Calculated properties

Calculations on TaNbAs2 (space group Imm2) with PET-OMAD-S (machine-learned potential) yield a lowest optical phonon at the zone centre (negative if imaginary) of 126.3 cm⁻¹, a mean linear thermal expansion coefficient at 300 K of 7.052 10⁻⁶/K, a mean Grüneisen parameter at 300 K of 1.552, a heat capacity at constant pressure at 300 K of 93.36 J/(mol K) and an entropy at 298.15 K of 119.64 J/(mol K).

Calculations on Ti2VGa (space group P42/mmc) with r²SCAN yield an energy above hull of 35 meV/atom, a cohesive energy of 4.53 eV/atom, a states at Fermi level of 1.04 per eV per atom, an unenhanced Sommerfeld coefficient of 9.80 mJ/(mol K²) and a density of 5.78 g/cm³.

With r²SCAN, we obtain for Co3Ni2Rh2 (space group C2/m, no. 12) an energy above hull of 29 meV/atom, a cohesive energy of 4.90 eV/atom, a states at Fermi level of 0.83 per eV per atom, an unenhanced Sommerfeld coefficient of 13.72 mJ/(mol K²) and a density of 10.05 g/cm³.

With r²SCAN, we obtain for MgHfFe4 (space group F-43m) an energy above hull of 96 meV/atom, a cohesive energy of 4.49 eV/atom, a states at Fermi level of 1.23 per eV per atom, an unenhanced Sommerfeld coefficient of 17.34 mJ/(mol K²), a density of 8.29 g/cm³ and a formation energy with spin-orbit coupling of -0.037 eV/atom.